Compound  Space group  Theory  Result  experiment
InGa₃Al₄As₈  R3m, no. 160  HSE  calculated smallest direct gap 1.369 eV  -
melilite-type La₂Be₂GeO₇  -  r²SCAN  electronic permittivity 3.66; ionic permittivity 9.07; refractive index 1.91; birefringence 0.051; reflectance below the gap 0.098; electronic polarisability 16.4 Å³ per formula unit  -
As₂Se₃  P2₁/m, no. 11  r2SCAN+rVV10  gap slope with pressure -111 meV/GPa; calculated gap slope with log volume 2.63 eV; calculated least direct gap slope with log volume 3.56 eV; hydrostatic bulk modulus 23.7 GPa  As2Se3 (amorphous): bulk modulus = 14.37 GPa (298 K, adiabatic); As2Se3 (phase not stated): pressure slope of the gap = -140 meV/GPa (single crystal, 298 K, optical gap, hydrostatic)
Ba₃ZrTi₂O₉  P3̄m1, no. 164  GGA-PBEsol  mean electronic relative permittivity 6.014; long-wavelength refractive index (mean over directions) 2.452; birefringence (extraordinary less ordinary index) -0.006  -